Task: estimate the DFT-r2SCAN result for anti-Ruddlesden-Popper Sr4P2O (I4/mmm).
Answer: magnetic moment 0.00 μB/formula unit

Q: What does DFT-r2SCAN give for CaHo2ZrN4 (Fmm2) (remark: 4f moments left out)?
A: The M$_{tot}$ per f.u. is 0.00 μB.

Q: What does DFT-r2SCAN give for MgSb$_2$O (Pmna)?
A: The M$_{tot}$ per f.u. is 0.00 μB.

Task: estimate the r2SCAN+rVV10 result for NiPt$_2$Co$_2$Fe$_5$ (P4mm) (remark: another spin order may be lower).
Answer: net magnetic moment 20.82 μB/formula unit

Task: estimate the PBE+D3(BJ) result for InCuBr$_4$ (P3m1) (remark: another spin order may be lower).
Answer: total magnetic moment per formula unit 0.55 μB

Task: estimate the OFR2 result for MnNi (P4/mmm) (remark: in its own antiferromagnetic order).
Answer: magnetic moment 0.00 μB/formula unit

Task: estimate the SOGGA result for MnCd$_2$O$_3$ (P6$_3$mc) (remark: not the ground state).
Answer: magnetic moment 4.79 μB per formula unit

Q: What does DFT-r2SCAN give for Ag2MgGeS4 (Pc)?
A: The total spin moment is 0.00 μB per formula unit.